GGA-PBEsol gives BaHg2Pb2 (space group I4/mmm) a total spin moment of 0.00 μB per formula unit.

r²SCAN predicts that Fe8Co2Ga (space group C2/m) has a net moment of 24.35 μB/formula unit.

GGA-PBE gives CeGa (space group Cmcm) a total magnetic moment of 1.1 μB/formula unit.

r²SCAN gives tetragonal WSi2 (space group I4/mmm) a total magnetic moment of 0.00 μB per formula unit.

r²SCAN predicts that ZrTiSi2 (space group Pmn2_1) has a total spin moment per formula unit of 0.00 μB.

r2SCAN+rVV10 predicts that SrSiH (space group Cmcm) has a net moment per formula unit of 0.00 μB.

r²SCAN predicts that MnV (space group P-6m2) (remark: another spin order may be lower) has a net moment per formula unit of 2.60 μB.

GGA-PBE gives Fe3Co2Ni (space group Cmmm) (remark: another spin order may be lower) a total magnetic moment of 12.30 μB/formula unit.